First-principles data

| Crystal | Space group | Functional | Remark | Formation energy per atom [eV atom⁻¹] |
|---|---|---|---|---|
| C2Si3 | Imma | TM | doubtful: it includes the strain energy of another functional's geometry | 0.3 |
| TiNi2Cu | Pmmn | r²SCAN | - | -0.3 |
| AgRuO(PO4) | #26 | r2SCAN+rVV10 | - | -1.5 |
| FeCo3Al2 | #123 | r²SCAN | - | -0.4 |
| Na3HTe | Pm-3m | r²SCAN | - | -0.8 |
| Ta4NbC5 | I4/m | r²SCAN | - | -0.7 |
| Nb2VCN2 | Cm | vdW-DF3-opt1 | doubtful: it includes the strain energy of another functional's geometry | -1.0 |
| PbHg2ZnTe4 | #160 | vdW-DF3-opt1 | doubtful: it includes the strain energy of another functional's geometry | -0.1 |
| NaLuCd2Te4 | P-3m1 | r²SCAN | - | -1.0 |
| Sn4SiS6 | #9 | r2SCAN+rVV10 | - | -0.5 |
| HfTaAl2 | #123 | HSE | doubtful: it includes the strain energy of another functional's geometry | -0.3 |
| WMoTe2Se2 | #187 | r2SCAN+rVV10 | - | -0.4 |
| RhIrZnGa | F-43m | r²SCAN | - | -0.5 |
| Pb3ZnSn2Te6 | #38 | LDA | doubtful: it includes the strain energy of another functional's geometry | -0.2 |
| YSc2Pd3 | #123 | r²SCAN | - | -0.9 |
| LiCmPo2 | R-3m | r2SCAN+rVV10 | - | -1.2 |